First-principles data

indium gallium nitride (InGa2N3) (Cc) | r²SCAN | lattice vibrational free energy at 50 K 72 meV atom⁻¹ | lattice vibrational free energy at 100 K 71 meV atom⁻¹ | lattice vibrational free energy at 200 K 62 meV atom⁻¹ | lattice vibrational free energy at 298 K 47 meV atom⁻¹ | lattice vibrational free energy at 600 K -34 meV atom⁻¹ | lattice vibrational free energy at 1000 K -197 meV atom⁻¹
C4H2KN5O6 (P21/c) | r²SCAN+rVV10 | calculated band gap 2.05 eV
Sr4NaB3N6 (Im-3m), temperature: 300 K | r²SCAN | upper cut-off frequency enclosing 50% of the integrated spectral thermal conductivity κ(ω) for 100 nm grains 77 cm-1 | upper cut-off frequency enclosing 90% of the integrated spectral thermal conductivity κ(ω) for 100 nm grains 171 cm-1
barium dititanate (Pnma), Ta atom occupying a Ti lattice site (Ta_Ti), multiplicity 4, Wyckoff letter c, fractional position 0.27, 0.25, 0.9 | r²SCAN with HSE06 band edges (remark: further charges may be stable) | E_ZPL (hole capture, initial charge 0) 4.02 eV | Franck–Condon relaxation energy on hole trapping by the 0 charge state 0.63 eV | ⟨ħω⟩ (h⁺ capture, initial q = 0) 81 meV | lower-bound estimate of the Huang–Rhys parameter S for hole trapping in charge state 0 7.8 | classical hole capture barrier (q = 0) 4.59 eV | PL band maximum ħω_max for radiative capture of a VBM hole in charge state 0 3.39 eV
Y2SnS (R-3m) | PBEsol | min. optical phonon freq. at Γ (imag. as negative) 97.85 cm-1
Ba2SeS (R-3m), K on Ba's site, in the growth that favours it most | r²SCAN+rVV10 with HSE06 band edges (remark: further charges may be stable) | defect formation energy of the +1 charge state for EF at the valence band edge 1.64 eV | defect formation energy of the 0 charge state for EF at the valence band edge 0.96 eV | defect formation energy of the -1 charge state for EF at the valence band edge 1.40 eV
indium antimonide-I, electron transport | HSE06+SOC | absolute Seebeck coefficient S(T = 300 K) at doping level N = 1e+18 cm⁻³ -62 μV/K | absolute Seebeck coefficient S(T = 300 K) at doping level N = 1e+19 cm⁻³ -31 μV/K
KPH4 (Cmcm) | r²SCAN shifted to the HSE06 gap | refractive index n (λ → ∞) 1.68 | high-frequency relative permittivity 2.82 | optical constant n at 589 nm 1.74 | Δn(λ → ∞) 0.034 | Δn at 589 nm 0.057 | Abbe number Vd 16
La-Zn-Al compound LaZnAl3 (I-4m2) | r²SCAN | reflectivity (450 nm) 62 % | reflectivity (550 nm) 59 % | reflectivity (633 nm) 58 % | reflectivity (650 nm) 58 %
Zn2Hg2SSeTe2 (Fmm2) | Stillinger-Weber (force field) | polycrystalline transverse sound velocity 1.764 km/s | ΘD (elastic) 196.2 K
beryllium aluminum oxide (Be2Al2O5) (Cm), temperature: 300 | Boltzmann equation in r²SCAN | directionally averaged lattice contribution to the thermal conductivity at room temperature (DFT, r2SCAN) 30.1 W/m·K | smallest principal value of the lattice thermal conductivity tensor at room temperature from the Boltzmann transport equation with r²SCAN 15.60 W/m·K | anisotropy factor κ_lat(max)/κ_lat(min) at room temperature from the BTE with the r2SCAN meta-GGA 2.67 | mean fractional phonon linewidth at room temperature from r²SCAN Boltzmann transport calculations 1.00 % | wave-like tunneling fraction of the lattice thermal conductivity at room temperature from the Boltzmann transport equation with r2SCAN 1.00 %
strontium gallate (P21/c), Li atom occupying a Sr lattice site (Li_Sr), Wyckoff 4e, x = 0.46, y = 0.74, z = 0.15 | DD-RSH-CAM | E(0/1−) - E_VBM 2.59 eV | E_CBM - E(0/1−) 4.35 eV